With r²SCAN, we obtain for Mg3Au (P63/mmc) a ΔHf of -0.41 eV atom⁻¹.

With PET-MAD-S 1.6+D3(BJ) (machine-learned potential), we obtain for La2SSe2 (Immm, No. 71) a ΔHf of -2.33 eV atom⁻¹.

With r2SCAN+rVV10, we obtain for K3AlBr6 (Cmc21, No. 36) a ΔHf of -1.66 eV atom⁻¹.

Calculations on ordered CdGeTe1.5Se0.5 (R3m, No. 160) with r2SCAN+rVV10 yield a ΔHf of -0.29 eV atom⁻¹.

Calculations on Rb3NbBr6 (P21/c) with r2SCAN+rVV10 yield a ΔHf of -1.60 eV atom⁻¹.

With PBEsol, we obtain for Hf5Si4 (P41212, No. 92) a ΔHf of -0.87 eV atom⁻¹.

With r²SCAN, we obtain for Pd2Zn (I4/mmm, No. 139) a ΔHf of -0.47 eV atom⁻¹.

With r2SCAN+rVV10, we obtain for SrNiAgZn2 (Cmcm) a ΔHf of -0.14 eV atom⁻¹.

With r2SCAN+rVV10, we obtain for Cs5H4Br (C2/m) a ΔHf of -0.62 eV atom⁻¹.

Calculations on langbeinite-type K2Mg2Be3F12 with r²SCAN yield a ΔHf of -3.56 eV atom⁻¹.

With LDA, we obtain for Ta2SC (P63/mmc, No. 194) (remark: doubtful: it includes the strain energy of another functional's geometry) a ΔHf of -0.91 eV atom⁻¹.

Calculations on Ba(OH)At (Pnma, No. 62) with r2SCAN+rVV10 yield a ΔHf of -2.00 eV atom⁻¹.

Calculations on ScAgAuGa (F-43m, No. 216) with r²SCAN yield a ΔHf of -0.48 eV atom⁻¹.

With r2SCAN+U, we obtain for CrV3O6 (P1, No. 1) a ΔHf of -2.48 eV atom⁻¹.

With r2SCAN+rVV10, we obtain for Cs2NaYI6 (Fm-3m) a ΔHf of -1.68 eV atom⁻¹.

With SevenNet-0 (machine-learned potential), we obtain for RuBiO4 (Cmcm, No. 63) a ΔHf of -1.09 eV atom⁻¹.

Calculations on Sc6ZnBi2 (P-62m, No. 189) with LDA (remark: doubtful: it includes the strain energy of another functional's geometry) yield a ΔHf of -0.49 eV atom⁻¹.

With LDA, we obtain for ordered Mg0.25Cd0.75ZnZr (I4mm, No. 107) (remark: doubtful: it includes the strain energy of another functional's geometry) a ΔHf of -0.12 eV atom⁻¹.

Calculations on Sc4Ag2TlAl (R-3m, No. 166) with BLYP (remark: doubtful: it includes the strain energy of another functional's geometry) yield a ΔHf of -0.32 eV atom⁻¹.

Calculations on RbNa2HfCl8 (P2/m, No. 10) with r2SCAN+rVV10 yield a ΔHf of -1.99 eV atom⁻¹.

With vdW-DF2, we obtain for PbVO2(SeO3)F (Pbca, No. 61) a ΔHf of -1.93 eV atom⁻¹.

With r2SCAN+rVV10, we obtain for ordered Sc3AsSe0.5S0.5 (Pm, No. 6) (remark: doubtful: it includes the strain energy of another functional's geometry) a ΔHf of -1.44 eV atom⁻¹.

With vdW-DF3-opt1, we obtain for ordered Hg0.5Zn0.5Te (P3m1, No. 156) a ΔHf of -0.20 eV atom⁻¹.

Calculations on Mg3Ni2Si4 (C2/m, No. 12) with r²SCAN yield a ΔHf of -0.24 eV atom⁻¹.